[DFT (r2SCAN)] Au5MnY3 [R-3]: modulus of the Mn atomic spin moment with SO coupling = 4.21 μB
[r2SCAN+U] Bi2MgMnO6 [R3]: B/G = 1.89, longitudinal sound velocity = 4.87 km s⁻¹, transverse speed of sound = 2.71 km s⁻¹, average acoustic velocity = 3.02 km s⁻¹, T_Debye = 393 K, minimum lattice contribution to the thermal conductivity = 1.1 W/(m·K)